NaUCl<sub>5</sub> [C2/c]; r²SCAN+U shifted to the HSE06 gap; n<sub>∞</sub>: 1.68; high-frequency relative permittivity: 2.84; n(589 nm): 1.71; zero-frequency electronic birefringence Δn(0): 0.068; birefringence Δn at 589 nm: 0.075; Abbe number V<sub>d</sub>: 31